Simulation summary

| Compound | Space group | System | Method | Result |
|---|---|---|---|---|
| Cs₂NaAlAs₂ | No. 72 | - | r2SCAN+rVV10 shifted to the HSE06 gap | refractive index at 589 nm (along a) 2.86; refractive index at 589 nm (along b) 2.80; refractive index at 589 nm (along c) 3.04 |
| MgZnSSe | Pmm2 | +1% biaxial strain in the (001) plane | r2SCAN | calculated band gap 2.64 eV |